Crystal	Symmetry	Case	Method	Remark	E_surf [J/m^2]
In2GeTe6	C2/c	(22-1) surface	r2SCAN+rVV10	perhaps lowered by a distortion	0.24